Calculated properties

HP3-SiS$_2$; hybrid DFT (HSE06); total magnetic moment: 0.00 μB/formula unit
indium telluride (InTe$_2$) (space group R$\bar{3}$m); r2SCAN+rVV10; magnetic moment: 0.00 μB/formula unit
SrCu4O3 (space group I-4); DFT (r2SCAN); net magnetic moment: 0.00 μB/formula unit
GdNiP2 (space group P4/nmm); DFT (r2SCAN) (remark: another spin order may be lower); net moment: 7.34 μB per formula unit
intermetallic GdNi$_4$In (space group F$\bar{4}$3m); DFT (r2SCAN); total spin moment per formula unit: 6.74 μB
B2 SiCo; DFT-PBE; net magnetic moment per formula unit: 0.62 μB
ThCuAsO (space group P4/nmm); r2SCAN+rVV10; net moment per formula unit: 0.00 μB
YFeC2 (space group Amm2); SOGGA11 (remark: other calculations of this phase find no net moment); magnetic moment: 0.67 μB per formula unit
Gd(OH)$_2$Br (space group P2$_1$/m); r2SCAN+rVV10; net magnetic moment per formula unit: 0.00 μB
zircon ThGeO$_4$; DFT (r2SCAN); net moment: 0.00 μB/formula unit
Cs3Sn2F7 (space group Fmm2); DFT (r2SCAN); net magnetic moment: 0.00 μB per formula unit
VAsBr (space group Cmmm); DFT (r2SCAN); net moment: 0.28 μB/formula unit
intermetallic NbRu$_2$Fe (space group P4/mmm); hybrid DFT (HSE06) (remark: other calculations of this phase find no net moment); net magnetic moment per formula unit: 4.63 μB
intermetallic Fe$_2$Co$_3$Pd$_3$ (space group Pmmm); DFT-PBE (remark: another spin order may be lower); total magnetic moment: 12.05 μB/formula unit
AgCo4MnSe8 (space group F-43m); DFT (r2SCAN) (remark: another spin order may be lower); magnetic moment: 4.00 μB per formula unit
Be$_3$Si$_3$O$_6$N$_2$ (space group R3); DFT (r2SCAN); magnetic moment per formula unit: 0.00 μB
chalcopyrite MgSiAs$_2$ (space group I$\bar{4}$2d); HSEsol; total spin moment per formula unit: 0.00 μB
silver cadmium gallium sulfide (AgCd$_2$GaS$_4$) (space group I$\bar{4}$); HSEsol; net magnetic moment: 0.00 μB/formula unit
TiSbO$_2$ (space group C222$_1$); r2SCAN+U+rVV10; magnetic moment: 0.00 μB per formula unit
barium bismuth manganese oxide (Ba$_2$Bi$_2$MnO$_6$) (space group Imm2); DFT (r2SCAN); magnetic moment: 0.00 μB per formula unit
intermetallic Fe$_3$Ga$_4$ (space group C2/m); DFT (r2SCAN); magnetic moment: 0.00 μB/formula unit
intermetallic HfNb$_2$Mn$_3$ (space group P4/mmm); DFT (r2SCAN); magnetic moment: 0.34 μB per formula unit
magnesium telluride (MgTe) (space group P$\bar{6}$m2); DFT (r2SCAN); net magnetic moment: 0.00 μB per formula unit
LaNiGa3 (space group Cmmm); DFT (r2SCAN); net moment: 0.00 μB/formula unit